compound, symmetry, case, experimental value, method, remark, result
Hg3ZnS4, P-43m, -, -, r2SCAN+rVV10, -, modulus of rigidity 17 GPa; modulus of elasticity 46 GPa
In₂AlAs₂Sb, "Cm, No. 8", -, -, PBEsol0, -, computed min. direct gap 1.298 eV
TlRh(SO₄)₂, "C2/m, No. 12", -, -, r2SCAN, -, formation energy relative to the convex hull 0.0 meV atom⁻¹; cohesive energy per atom 4.30 eV per atom; density 4.90 g/cm^3; formation energy with SOC -1.272 eV per atom
CaW₂O₆, "P1, No. 1", -, -, r2SCAN+U, -, elastic modulus c11 243 GPa; elastic modulus c12 154 GPa; elastic modulus c13 68.2 GPa; elastic modulus c22 274 GPa; elastic modulus c23 70.6 GPa; elastic modulus c33 370 GPa
Tl₂GaF₅, "Cmcm, No. 63", -, -, r2SCAN, -, computed band-gap energy 4.5 eV
quaternary Heusler MnCoNiSn, "F4̄3m, No. 216", "double counting: fixed, kelvin: 600", -, "r2SCAN+DMFT at 600 K with a fixed double counting, paramagnetic", -, "energy gap from paramagnetic DMFT 0.0 eV; max. long-lived local moment mz (DMFT, PM phase) 3.57 Bohr magnetons; largest DMFT instantaneous local moment m_inst along the spin quantisation axis 3.72 Bohr magnetons"
Na₂CeCu₂Te₄, "C2/m, No. 12", -, -, r2SCAN+rVV10, -, elastic modulus c46 3.4 GPa
zinc-blende GaP, -, "vacancy-assisted diffusion of substitutional magnesium on gallium sites, q=-4", -, CCSD(T) embedded in RPA+, "The guest and the vacancy have formal charges of one sign, so they may repel, and be kept together only by the definition; In r2SCAN a form with the empty site further from the guest, or the host further rearranged, lies up to 0.3 eV below the lowest compact form; The r2SCAN search in 216 sites also met a path whose top is at only about 1.8 eV; The region's orbitals weren't clearly set apart from the rest in both structures, so the two regions may not be alike; this method missed its lab check", migration barrier in all three dimensions 2.13 eV
Sc₄Pd₂CuZn, "R3̄m, No. 166", -, -, r2SCAN, -, enthalpy of formation -0.6 eV per atom
BaGd₂Se₄, "Pnma, No. 62", -, -, r2SCAN+rVV10 shifted to the HSE06 gap, -, computed absorption edge offset above Eg 0.65 eV; photon energy at which the direct absorption coefficient reaches 10 μm⁻¹ 3.28 eV; direct optical absorption coefficient α at λ = 589 nm 0.00 per μm; ideal solar cell efficiency for a 0.5 μm thick absorber with direct absorption only 7.8 %
chalcopyrite CdSiAs₂, "I4̄2d, No. 122", "temperature: 300, mass of: Cd, mass: 24.3", -, "Boltzmann equation in r2SCAN, with Cd's mass set to 24.3", -, "directionally averaged κL at 300 K from the r2SCAN phonon BTE with one element's mass altered 16.71 W/mK; largest eigenvalue of κ_lat (r2SCAN, phonon BTE, T = 300 K, one element's mass altered) 17.44 W/mK; lattice thermal conductivity along the least conductive direction at 300 K (BTE, r2SCAN, one element's atomic mass modified) 15.26 W/mK; r2SCAN-BTE phonon thermal conductivity anisotropy factor (highest/lowest direction) at 300 K after changing the atomic mass of one element 1.14; isotopically pure average lattice thermal conductivity at 300 K (r2SCAN, BTE, one element's mass changed) 16.81 W/mK; mean relative phonon linewidth at 300 K (BTE, r2SCAN, one element's mass changed) 0.67 %"
tetragonal indium(101) on a hexagonal barium nickelate (101̄0) substrate, -, -, -, r2SCAN+rVV10, -, minimum atom–atom distance between film and substrate 2.12 Å; interfacial dipole 1.28 eV
Ra₂PBr, "R3̄m, No. 166", -, -, r2SCAN+rVV10, -, minimum Ra–P interatomic distance 3.27 Å; minimum Ra–Br interatomic distance 3.60 Å
Ba3CuGa2, C2/c, -, -, r2SCAN, -, ρλ along the worst axis 66.3 ×10⁻¹⁶ Ω m²
Sr₃SbBO₃, "P6₃/mmc, No. 194", calculated at 300 K, -, r2SCAN, -, a-axis lattice thermal conductivity 3.0 W/mK; lattice thermal conductivity along the b axis 3.0 W/mK; lattice thermal conductivity along the c axis 2.9 W/mK
Ca3ZnIn, Cmcm, -, -, r2SCAN, -, bulk modulus B 29 GPa
AlV₃O₉, "C2/c, No. 15", "aluminum-on-vanadium antisite defect, atomic position 4e: 0, 0.49, 0.25", -, HSE06, -, (−/2−) double acceptor level above the valence band 2.65 eV; (−/2−) double acceptor level below the conduction band 1.24 eV
Sr₃Al₂MoO₉, "P3̄m1, No. 164", -, -, r2SCAN + spin-orbit coupling, -, valence-band spin splitting 0.00 meV; coefficient α of the SOC-induced valence-band spin splitting 0.00 eV Å; ΔSO (conduction band) 0.12 eV; conduction-band spin splitting Δc 0.00 meV; spin-splitting strength α in the conduction band 0.00 eV Å
Sr₂AlRhO₆, "Fm3̄m, No. 225", (111) surface plane, -, r2SCAN, -, E_surf 1.5 J/m^2
Sn₂Ge₅C, "Cmm2, No. 35", +0.8% (100) biaxial strain, -, AM05+SOC, -, computed band-gap energy 0.0 eV
MgTi₂O₂(PO₄)₂, "P2₁/c, No. 14", "titanium-site vacancy, at the chemical potential limit most favorable to the defect", -, r2SCAN with HSE06 band edges, -, formation energy E_f of the defect with charge -4 for a Fermi level at the top of the valence band 17.48 eV
CaNiRhAs₂, "I4̄m2, No. 119", -, -, r2SCAN, -, Vzz at the Ca nucleus -0.76 ×10²¹ V/m²; EFG asymmetry parameter η at the Ca site 0.00; absolute value of eQV_zz/h at the calcium nucleus 0.752 MHz; highest nuclear quadrupole resonance frequency of calcium 0.161 MHz; Vzz at the Ni nucleus 1.60 ×10²¹ V/m²; EFG asymmetry parameter η at the Ni site 0.00
HfVGe₂, "Imm2, No. 44", -, -, PBEsol+DMFT, -, maximum long-time d-shell magnetic moment in the paramagnetic phase 0.725 Bohr magnetons; instantaneous d-shell moment (maximum over sites) 2.052 Bohr magnetons; mass enhancement factor 1.440
NaHF₂, "R3̄m, No. 166", -, "refractive index 1.26 (at 589 nm, middle principal value)", HSE06+BSE, -, binding energy Eb of the lowest-energy direct exciton 2.485 eV; EX (lowest bright state) 7.170 eV; BSE refractive index at 589 nm 1.361